Formula  Symmetry  Case  Functional  Remark  Result
Th3Te3H3IBr2  Cm  on the lattice of Th3Se3H3IBr2  HISS  -  calculated direct band gap 3.045 eV
ZrVAg  P4/nmm  -  r2SCAN-L  -  density of states within about 0.2 eV of the Fermi energy 0.868 states/eV per atom
CdZnO (Cd fraction 0.125)/MgZnO (Mg fraction 0.125) heterojunction, coherently strained to (0001)-oriented ZnO  -  -  HSE06 with spin–orbit coupling  -  electron barrier from Cd0.125Zn0.875O into Mg0.125Zn0.875O 0.478 eV; calculated band gap of Cd0.125Zn0.875O 2.12 eV; calculated band gap of Mg0.125Zn0.875O 2.74 eV
SnSi5C2  Amm2  -  PET-OMAD-S (machine-learned potential)  -  enthalpy of formation 0.35 eV/atom
CuCd(AsO4)(OH)  Pnma  -  DFT-r2SCAN  -  energy above hull (E_hull) 0.0 meV/atom; atomisation energy per atom 3.93 eV/atom; ρ_calc 5.57 g cm⁻³
CrCo2Ni5  Pbam  -  DFT-r2SCAN  -  total magnetic moment per atom 0.44 μ_B/atom
Ti2ZrNi4Sb4  I-42m  -  WC  -  calculated direct band gap 1.040 eV
DyB2C2  P4/mbm  -  DFT-r2SCAN  -  PDOS(EF) of dysprosium 5d orbitals per eV per atom of Dy 0.50; PDOS(EF) of boron 2p orbitals per eV per atom of B 0.094; PDOS(EF) of carbon 2p orbitals per eV per atom of C 0.064
K2CdSiO4  I-4  -  DFT-r2SCAN  -  calculated energy gap 3.33 eV
KSbP2S6  P21  (100) surface  r2SCAN+rVV10  -  surface formation energy 0.26 J m-2
CuAu-I ordered InGaAs2  P-4m2  Si_Ga–Si_Ga pair, chemically ordered alloy  DFT-HSE06  Si_Ga–Si_Ga(+2) can rearrange into a lower defect  spin magnetic moment in the +2 charge state 0 μ_B
YMnNiSi2  I-4m2  -  DFT-r2SCAN  -  L* value 73; CIELAB a* 0.00; CIELAB b* (+ yellow, − blue) 1; metric chroma C*ab 1
trigonal silica(10-10) on top of magnesium heptaboride (011)  -  -  r2SCAN+rVV10 with HSE06 band edges  -  hole barrier from SiO2 into MgB7 -3.40 eV; electron barrier from MgB7 into SiO2 2.31 eV
Fe5B2P  I4/mcm  -  DFT-r2SCAN  -  average atomic basin volume of iron from Bader analysis 9.5 Å³; average atomic basin volume of boron from Bader analysis 8.0 Å³; average atomic basin volume of phosphorus from Bader analysis 13.9 Å³
Sn2O(CO3)  P212121  -  r2SCAN shifted to the HSE06 gap  -  refractive index extrapolated to infinite wavelength 2.01; clamped-ion dielectric permittivity ε(∞) 4.03; index of refraction n for 589 nm light 2.08; Δn (long-wavelength limit) 0.139; Δn(589 nm) 0.161; reciprocal dispersive power 18
CdZn4O5  I-4m2  Cl_O, 4f site at (0, 0.5, 0.06)  r2SCAN with HSE06 band edges  further charges may be stable  E(+/0) - E_VBM 1.86 eV; E_CBM - E(+/0) 0.02 eV